compound & space group & case & functional & remark & result \\
\hline
Mn$_3$SiC & Cmcm & double counting: fixed, bands: r2scan, kelvin: 600 & r²SCAN+DMFT at 600 K with a fixed double counting, paramagnetic & - & paramagnet's gap by DMFT 0.0 eV; paramagnet's largest lasting local moment along one axis by DMFT 1.81 μB; largest instantaneous local moment along one axis by DMFT 2.52 μB \\
PrCoSi & P4/nmm & double counting: fixed, bands: r2scan, kelvin: 600 & r²SCAN+DMFT at 600 K with a fixed double counting, paramagnetic & 4f levels left out; 4f moments left out & paramagnet's gap by DMFT 0.0 eV; paramagnet's largest lasting local moment along one axis by DMFT 0.28 μB \\
Nb$_4$VN$_5$ & P6$_3$/mmc & double counting: fixed, bands: r2scan, kelvin: 600 & r²SCAN+DMFT at 600 K with a fixed double counting, paramagnetic & - & paramagnet's gap by DMFT 0.0 eV \\